Calculations on CaLaN4 (C2, No. 5) with DFT-r2SCAN yield a volume of the conventional unit cell (Z = 2) of 167.3 Å³ and a volume per atom of 13.94 Å³.